DFT results

r²SCAN gives CaAg4Sb2 (space group No. 166) a lowest optical phonon at the zone centre (negative if imaginary) of 45.92 cm⁻¹.

GGA-PBEsol predicts that LaScO3 (space group No. 187) has a lowest optical phonon at the zone centre (negative if imaginary) of 108.6 cm⁻¹, a mean electronic relative permittivity of 4.005, a mean lattice thermal conductivity at 300 K of 9.977 W/(m K), a lattice thermal conductivity across the c axis at 300 K of 8.961 W/(m K), a lattice thermal conductivity along the c axis at 300 K of 12.01 W/(m K) and a mean lattice thermal conductivity at 300 K with a single isotope of each element of 9.980 W/(m K).

MACE-MPA-0 (machine-learned potential) predicts that ordered Rb0.5K0.5O3 (space group No. 12) (remark: doubtful: it relaxed to a cell whose proportions differ from the given one's by over 8%) has a lowest optical phonon at the zone centre (negative if imaginary) of -46.27 cm⁻¹.

GGA-PBEsol predicts that MgZn3S3Se (space group No. 160) has a lowest optical phonon at the zone centre (negative if imaginary) of 44.23 cm⁻¹, a mean electronic relative permittivity of 5.840, a long-wavelength refractive index (mean over directions) of 2.417 and a birefringence (extraordinary less ordinary index) of -0.038.

PET-MAD-S 1.6 (machine-learned potential) predicts that LiGaS2 (space group I-42d) has a lowest optical phonon at the zone centre (negative if imaginary) of 120.2 cm⁻¹.

PET-OMat-S (machine-learned potential) predicts that NbNi3 (space group No. 59) (biaxial ε∥ = -1.6%, (010) plane) has a lowest optical phonon at the zone centre (negative if imaginary) of 140.5 cm⁻¹.

GGA-PBEsol gives TaCuAl (space group Imma) a lowest optical phonon at the zone centre (negative if imaginary) of 113.5 cm⁻¹.

GGA-PBEsol predicts that Ag2PbO2 (space group C2/c) (-2.4% biaxial strain in the (010) plane) has a lowest optical phonon at the zone centre (negative if imaginary) of 33.71 cm⁻¹, a mean electronic relative permittivity of 8.335 and a long-wavelength refractive index (mean over directions) of 2.887.

MACE-MPA-0 (machine-learned potential) predicts that MgSc4AgZn2 (space group R-3m) has a lowest optical phonon at the zone centre (negative if imaginary) of 60.09 cm⁻¹.

GFN1-xTB (tight binding) gives V4TiC4 (space group No. 87) a lowest optical phonon at the zone centre (negative if imaginary) of 186.7 cm⁻¹.

r²SCAN predicts that γ-MoC has a lowest optical phonon at the zone centre (negative if imaginary) of 513.7 cm⁻¹.

GGA-PBEsol gives Sc2InYN4 (space group No. 65) a lowest optical phonon at the zone centre (negative if imaginary) of 119.3 cm⁻¹.